First-principles data

With r2SCAN, we obtain for the V-Fe-Pt compound V2FePt2 in C2/m, no. 12 a saturation magnetization of 0.076 T and a DOS spin polarization at EF of 36 %. With r2SCAN, we obtain for Pd3AgAu in C2/m a saturation magnetization of 0.033 T and a DOS spin polarization at EF of -27 %. With r2SCAN, we obtain for Sc2Co5InB2 in P4/mbm a saturation magnetization of 0.021 T and a DOS spin polarization at EF of -2 %. With r2SCAN, we obtain for Fe11Si5 (iron silicide) in Pm-3m, no. 221 a saturation magnetization of 1.09 T and a DOS spin polarization at EF of -39 %. With r2SCAN, we obtain for Mn2Co4Ga2C in I4/mmm a saturation magnetization of 1.15 T and a DOS spin polarization at EF of 90 %. With r²SCAN+U, we obtain for SrV6O11 in Cmcm a saturation magnetization of 0.37 T and a DOS spin polarization at EF of 100 %. Calculations on Sc2Ag in I4/mmm with r2SCAN yield a saturation magnetization of 0.30 T and a DOS spin polarization at EF of 41 %. Calculations on the Hf-Fe-Ag compound HfFe4Ag in F-43m, no. 216 with r2SCAN yield a saturation magnetization of 1.25 T and a DOS spin polarization at EF of 9 %.